Computed values

We ran r²SCAN on cubic ScZrNiPt (F4̄3m) and found that its optical reflectivity R at 450 nm is 36 %, its optical reflectivity R at 550 nm is 40 %, its optical reflectivity R at 633 nm is 48 % and its optical reflectivity R at 650 nm is 49 %.